formula	symmetry	method	result
La2CoNi2 intermetallic	Immm, no. 71	r2SCAN + spin-orbit coupling	m_orb(La) for M ∥ a -0.004 μ_B; m_orb(Co) for M ∥ a 0.081 μ_B; m_orb(Ni) for M ∥ a 0.029 μ_B; μ_orb of La (spins ∥ c) -0.003 μ_B; μ_orb of Co (spins ∥ c) 0.075 μ_B; μ_orb of Ni (spins ∥ c) 0.034 μ_B
cobalt manganese telluride CoMn2Te4	Fd-3m, no. 227	r2SCAN + spin-orbit coupling	m_orb(Co) for M ∥ a 0.163 μ_B; m_orb(Mn) for M ∥ a 0.039 μ_B; m_orb(Te) for M ∥ a 0.009 μ_B
nickel selenide NiSe5	Cmmm, no. 65	r2SCAN + spin-orbit coupling	μ_orb of Ni (spins ∥ c) 0.028 μ_B
manganese iron rhodium arsenide Mn3FeRh2As3	Amm2, no. 38	r2SCAN + spin-orbit coupling	m_orb(Rh) for M ∥ a 0.004 μ_B; μ_orb of Rh (spins ∥ c) 0.002 μ_B